Simulation summary

According to DFT (PBEsol), TiGeSi (space group Cmcm) (compare: mixture) has a volume calculated with the PBEsol functional of 14.80 Å3/atom and an E_form at the PBEsol level of -0.588 eV atom⁻¹.